DFT results

Compound  Symmetry  Functional  Result
Cs2ZnTiS4  Fddd  HSE  calculated band gap E_g 3.49 eV
MnBr2  R-3m  r2SCAN+U+rVV10  magnetization M 0.00 μB/atom